First-principles data

Calculations on the (001) surface of Ba3Fe2O6 (space group I4/mmm) with r2SCAN+rVV10 yield a γ<sub>surf</sub> of 0.58 J m-2.
With r2SCAN meta-GGA, we obtain for the (110) surface of Hf (space group Im-3m) (remark: perhaps lowered by a distortion) a γ<sub>surf</sub> of 1.81 J m-2.
With r2SCAN meta-GGA, we obtain for a (001) slab of CaIn (space group I4/mmm) (terminated by a half layer of Ca over Ca) a γ<sub>surf</sub> of 0.94 J m-2.
With GGA-PBEsol, we obtain for a (10-11) slab of NbRu<sub>3</sub>RhGa<sub>3</sub> (space group R-3m) a γ<sub>surf</sub> of 2.09 J m-2.
Calculations on a (100) slab of LaMg<sub>2</sub>Ni<sub>2</sub> (space group C2/m) (terminated by a half layer of La over Mg) with r2SCAN meta-GGA yield a γ<sub>surf</sub> of 1.03 J m-2.
Calculations on the (012) surface of Y9Hf10N20 (space group P-1) with r2SCAN meta-GGA yield a γ<sub>surf</sub> of 1.38 J m-2.
Calculations on a (101) slab of In<sub>14</sub>AlSb<sub>3</sub>As<sub>12</sub> (space group I-4) with r2SCAN meta-GGA yield a γ<sub>surf</sub> of 0.70 J m-2.
Calculations on a (100) slab of Hf<sub>3</sub>RhCo<sub>2</sub> (space group Cmmm) (6.7 Å slab) with optPBE-vdW (remark: doubtful: it includes the strain energy of another functional's geometry) yield a γ<sub>surf</sub> of 1.68 J m-2.
Calculations on a (110) slab of KTh<sub>2</sub>Si<sub>6</sub>N<sub>11</sub> (space group P4bm) with r2SCAN meta-GGA (remark: may be polar) yield a γ<sub>surf</sub> of 1.77 J m-2.
With r2SCAN meta-GGA, we obtain for a (201) slab of Hf<sub>3</sub>S<sub>4</sub> (space group Cmmm) a γ<sub>surf</sub> of 0.44 J m-2.
With r2SCAN+SOC, we obtain for a (10-10) slab of La<sub>2</sub>Zn<sub>6</sub>Ge<sub>3</sub> (space group P-62m) (19.7 Å slab) (remark: doubtful: it includes the strain energy of another functional's geometry) a γ<sub>surf</sub> of 1.12 J m-2.
With r2SCAN+D3(BJ), we obtain for a (001) slab of Ca<sub>2</sub>RhF<sub>8</sub> (space group C2/m) (4.2 Å slab) a γ<sub>surf</sub> of 0.46 J m-2.